First-principles data

Calculations on Hg₄ZnSe₅ [R3m] with BLYP yield a unit cell volume (hexagonal axes) of 903.5 Å³, a number of formula units Z of 3 and a volume per atom of 30.12 Å³. With GFN1-xTB (tight binding), we obtain for zinc-blende PbTe a volume of the conventional unit cell (8 atoms) of 349.1 Å³. Calculations on NbP [Fm-3m] with MACE-MPA-0 (machine-learned potential) yield a volume of the conventional unit cell (8 atoms) of 121.6 Å³. With r2SCAN+U, we obtain for Lu2Mn2O5 [Cmcm] a cell volume (Z = 4) of 437.0 Å³. With DFT (r2SCAN), we obtain for InAuNiSn [P3m1] a conventional cell volume of 78.18 Å³ and a number of formula units Z of 1. Calculations on OsSi₂ [Cmce] with DFT (r2SCAN) yield a unit cell volume (Z = 16) of 677.8 Å³ and a volume per atom of 14.12 Å³. Calculations on FeCo2 [P-6m2] with DFT (PBEsol) yield a unit-cell volume (6 atoms) of 62.08 Å³. With HSE06+D3, we obtain for C49 ZrSi₂ a unit cell volume of 189.4 Å³ and a number of formula units Z of 4. With DFT (PBE), we obtain for Ca₃Mn₂Zn₂As₄ [C2/m] a cell volume of 480.0 Å³, a number of atoms in the cell of 22 and a volume per atom of 21.82 Å³. Calculations on EuCuP₂ [Pnma] with PBE+U yield a unit cell volume of 309.4 Å³ and a number of atoms in the cell of 16. Calculations on tetragonal perovskite BaTiO₃ with rigid-ion Morse (force field) (remark: doubtful) yield a unit cell volume of 64.13 Å³, a number of formula units Z of 1 and a volume per atom of 12.83 Å³. Calculations on Rb2HfH6 [Ama2] with DFT (r2SCAN) yield a unit cell volume (36 atoms) of 511.6 Å³. Calculations on MgVF₆ [C2] with r2SCAN+U yield a conventional cell volume (Z = 2) of 183.7 Å³. Calculations on LiBaBe₃F₉ [R3] with DFT (r2SCAN) yield a conventional cell volume (hexagonal axes, Z = 3) of 570.8 Å³. With DFT (PBEsol), we obtain for antifluorite Li₂Se [Fm-3m] a volume of the conventional unit cell of 210.3 Å³ and a number of atoms in the cell of 12. With MS-B86bl, we obtain for Sc₄As₃Se [Cmmm] a conventional cell volume of 332.8 Å³, a number of atoms in the cell of 16 and a volume per atom of 20.80 Å³. Calculations on SrCaNCl [R3m] with DFT (PBEsol) yield a unit cell volume (hexagonal axes, 12 atoms) of 244.0 Å³. With PET-OMat-S+D3(BJ) (machine-learned potential), we obtain for chalcopyrite-type ZnGeP₂ a unit cell volume of 315.6 Å³, a number of formula units Z of 4 and a volume per atom of 19.73 Å³. Calculations on Na₂Te₅ [C2/m] with SevenNet-l3i5 (machine-learned potential) yield a cell volume V of 469.9 Å³ and a number of formula units Z of 2. Calculations on Rb3Cu3Sb2 [R-3m] with r2SCAN+rVV10 yield a unit cell volume (hexagonal axes, Z = 3) of 725.5 Å³ and a volume per atom of 30.23 Å³. Calculations on PtAu3 [P-6m2] with DFT (r2SCAN) yield a unit cell volume of 67.74 Å³, a number of atoms in the cell of 4 and a volume per atom of 16.93 Å³. Calculations on Ba₂SrNp₃N₈ [R3m] with DFT (r2SCAN) yield a unit-cell volume (hexagonal axes, 42 atoms) of 794.2 Å³. Calculations on TaNb5AsBi5 [Imm2] with MACE-MPA-0 (machine-learned potential) yield a conventional cell volume (24 atoms) of 529.9 Å³. Calculations on Ta₄WRu [P4/mmm] with TPSS yield a unit cell volume of 100.6 Å³ and a number of atoms in the cell of 6. With r2SCAN+rVV10, we obtain for Mn₃Co₄Si [I4/mmm] a cell volume of 177.7 Å³ and a number of atoms in the cell of 16. Calculations on CuZnO₂ [R3m] with DFT (PBEsol) yield a unit cell volume (hexagonal axes, 24 atoms) of 275.0 Å³. With DFT-LDA, we obtain for Cu₂SiSe₃ [Cc] a unit-cell volume (Z = 4) of 475.5 Å³. With r2SCAN+rVV10, we obtain for RaSCl₆ [R-3m] a volume of the unit cell (hexagonal axes, Z = 3) of 617.8 Å³. With GFN1-xTB (tight binding), we obtain for ordered Ga₀.₅Al₀.₅P [P3m1] a conventional cell volume of 87.72 Å³, a number of atoms in the cell of 4 and a volume per atom of 21.93 Å³. Calculations on Na₂S [P6₃/mmc] with SevenNet-0 (machine-learned potential) yield a unit-cell volume (6 atoms) of 124.3 Å³. Calculations on La₂IrAu₃Ga₄ [P-4m2] with DFT (r2SCAN) yield a cell volume V of 202.6 Å³ and a number of formula units Z of 1. Calculations on CaCdTi₄O₈ [Amm2] with MACE-MPA-0 (machine-learned potential) yield a unit cell volume (28 atoms) of 313.3 Å³.